* hcp Al [P63/mmc]: DFT (PBE) volume of the conventional unit cell 33.16 Å³, number of atoms in the cell 2
* LaScB<sub>2</sub>O<sub>6</sub> [R-3, No. 148]: vdW-DF-C09 cell volume (hexagonal axes, 30 atoms) 349.9 Å³
* ZrTi<sub>3</sub>Ni<sub>4</sub>In<sub>2</sub>Sb<sub>2</sub> [C2, No. 5]: r2SCAN meta-GGA cell volume 423.6 Å³, number of formula units Z 2
* RbSi<sub>3</sub>As<sub>3</sub> [Pbam, No. 55]: r²SCAN+rVV10 volume of the unit cell (Z = 4) 728.3 Å³
* BaAu<sub>3</sub>Si [P4/nmm, No. 129]: PET-MAD-S 1.6 (machine-learned potential) cell volume V (10 atoms) 228.9 Å³
* Rb<sub>2</sub>C<sub>2</sub>O<sub>4</sub>(CO<sub>3</sub>) [P2<sub>1</sub>, No. 4]: r2SCAN meta-GGA cell volume V (24 atoms) 409.0 Å³, volume per atom 17.04 Å³
* CoPt3Sb8 [R-3]: r2SCAN meta-GGA cell volume (hexagonal axes, Z = 3) 799.6 Å³, volume per atom 22.21 Å³
* ZnCdSn<sub>2</sub>S<sub>2</sub>Cl<sub>4</sub> [C2/m, No. 12]: rev-vdW-DF2 cell volume 471.6 Å³, number of formula units Z 2, volume per atom 23.58 Å³
* Zr<sub>2</sub>Pd<sub>2</sub>InSb [I-42d, No. 122]: vdW-DF3-opt2 unit-cell volume 511.7 Å³, number of atoms in the cell 24, volume per atom 21.32 Å³
* orthorhombic CHN: r²SCAN+D3(BJ) (remark: doubtful: two programs disagree under rVV10) conventional cell volume (Z = 2) 76.54 Å³
* L21 ZrRu<sub>2</sub>Sn: r2SCAN meta-GGA unit-cell volume 267.0 Å³, number of atoms in the cell 16, volume per atom 16.69 Å³
* Sr<sub>2</sub>AgIn<sub>4</sub>Al<sub>3</sub> [P-4m2, No. 115]: r2SCAN meta-GGA volume of the unit cell 252.0 Å³, number of formula units Z 1, volume per atom 25.20 Å³
* Rb<sub>4</sub>(TeO<sub>3</sub>)Te [P3m1, No. 156]: r2SCAN meta-GGA volume of the conventional unit cell 263.2 Å³, number of formula units Z 1
* ZnInAlAs<sub>2</sub>Te [Cm, No. 8]: r²SCAN+rVV10 unit cell volume (12 atoms) 313.9 Å³, volume per atom 26.16 Å³
* In3Sb2As [Cmc21]: DFT (PBEsol) unit cell volume 777.1 Å³, number of formula units Z 4
* SnPb<sub>5</sub>Si<sub>2</sub> [P3m1, No. 156]: PET-OMat-S (machine-learned potential) cell volume V (Z = 1) 288.1 Å³
* LiCu<sub>3</sub>ZrSe<sub>4</sub> [P-43m, No. 215]: r2SCAN meta-GGA unit cell volume (9 atoms) 196.3 Å³
* TiRh<sub>2</sub>Al [I4/mmm, No. 139]: r²SCAN+SOC volume of the unit cell 112.2 Å³, number of formula units Z 2
* Fr<sub>2</sub>MnI<sub>6</sub> [Fm-3m, No. 225]: HISS volume of the conventional unit cell (36 atoms) 1624 Å³
* BiScSe<sub>3</sub> [P2<sub>1</sub>/m, No. 11]: r²SCANh conventional cell volume (Z = 2) 280.4 Å³
* thortveitite-type indium disilicate: DFT (PBEsol) volume of the conventional unit cell 265.2 Å³, number of atoms in the cell 22
* BaAuO2 [C2/m]: MACE-MPA-0 (machine-learned potential) volume of the unit cell (Z = 2) 191.4 Å³
* AuAg<sub>6</sub>Zn<sub>2</sub> [C2/m, No. 12]: DFT (PBEsol) unit cell volume 289.1 Å³, number of atoms in the cell 18
* Mg<sub>2</sub>Cd<sub>2</sub>Zn<sub>3</sub>S<sub>7</sub> [Cm, No. 8]: r2SCAN meta-GGA volume of the conventional unit cell (28 atoms) 614.9 Å³
* BaMg<sub>6</sub>Al<sub>2</sub> [P4/mmm, No. 123]: AM05 cell volume V (9 atoms) 222.8 Å³
* SrAuP [P6<sub>3</sub>/mmc, No. 194]: DFT (PBE) unit cell volume 141.4 Å³, number of atoms in the cell 6
* ordered ZnS<sub>0.75</sub>Se<sub>0.25</sub> [P-4m2, No. 115]: r2SCAN meta-GGA unit cell volume 162.6 Å³, number of atoms in the cell 8, volume per atom 20.32 Å³
* monoclinic LiUIBr₄ [C2/m, no. 12]: r²SCAN+U conventional cell volume (Z = 4) 1170 Å³
* Au<sub>3</sub>Bi<sub>3</sub>In<sub>2</sub>Sn [P3m1, No. 156]: DFT-LDA unit cell volume 229.1 Å³, number of formula units Z 1
* Ba<sub>2</sub>InSbSe<sub>5</sub> [Cmc2<sub>1</sub>, No. 36]: r²SCANh cell volume 1098 Å³, number of atoms in the cell 36, volume per atom 30.50 Å³
* ZrTaSi [I4/mmm, No. 139]: PET-MAD-S 1.6 (machine-learned potential) volume of the unit cell 218.0 Å³, number of atoms in the cell 12
* Mg<sub>2</sub>SnGeN<sub>4</sub> [Pc, No. 7]: r2SCAN meta-GGA volume of the conventional unit cell 204.8 Å³, number of formula units Z 2